DFT results

Compound; Space group; System; Theory; Electronic heat capacity coefficient γ [mJ/(mol K²)]
cubic SmCo3B; Pm-3m, No. 221; keeping the SmRh3B lattice; PBEsol+DMFT; 33.900
Nb3WC4; Fmm2; -; PBEsol+DMFT; 8.976
orthorhombic HfZrV6N8; Fmmm, No. 69; -; PBEsol+DMFT; 45.25
hexagonal TiCu2; P6_3/mmc, No. 194; -; PBEsol+DMFT; 20.709
rhombohedral Nb2AlN; R-3m, No. 166; -; PBEsol+DMFT; 6.820
orthorhombic Fe3Ge; Cmcm, No. 63; -; PBEsol+DMFT; 97.80
orthorhombic ordered Zr0.5Ti0.5S; Pmma, No. 51; m/n superlattice, m = 1, n = 1; PBEsol+DMFT; 2.996
monoclinic Co4PdPt3; Cm, No. 8; under +2.25% shear between [100] and [010]; PBEsol+DMFT; 151.92
monoclinic MnFe2Ni2; C2/m, No. 12; -; PBEsol+DMFT; 48.530
cubic RhIn2 (111); Fm-3m, No. 225; 3.6 Å thin film; PBEsol+DMFT; 5.055
rhombohedral FeCo5Te6; R-3, No. 148; -; PBEsol+DMFT; 37.55
hexagonal MgTi5; P-6m2, No. 187; external pressure of 15 GPa; PBEsol+DMFT; 13.170
orthorhombic PtRh5Al6; Cmmm, No. 65; -; PBEsol+DMFT; 9.59
NbGa; Cmmm; -; PBEsol+DMFT; 2.610
CoPt4Ni4; I4/mmm; -; PBEsol+DMFT; 130.41
cubic Co3CuN; Pm-3m, No. 221; -; PBEsol+DMFT; 111.55
hexagonal Co6ZnGaSi4; P6/mmm, No. 191; -; PBEsol+DMFT; 33.32
monoclinic Cr2TaZrC4; P2/m, No. 10; keeping the Cr2TaNbC4 lattice; PBEsol+DMFT; 37.888
tetragonal CoNiTe2O2; P4mm, No. 99; (001) biaxial strain, ε = -1.2%; PBEsol+DMFT; 41.136
rhombohedral Ta3Cr3Ge2; R32, No. 155; -; PBEsol+DMFT; 13.672
tetragonal Co2PtNiAl2; P4mm, No. 99; -; PBEsol+DMFT; 24.750
Ti3TaC3; Cmcm; -; PBEsol+DMFT; 6.937
W2Fe3Si; P63/mmc; (10-10) surface, 8.1 Å film; PBEsol+DMFT; 69.06
trigonal Ca2RuZn6; P-3m1, No. 164; -; PBEsol+DMFT; 11.367